FeSi-type ruthenium monosilicide | SevenNet-0 (machine-learned potential) | cell volume V: 103.7 Å³ | number of formula units Z: 4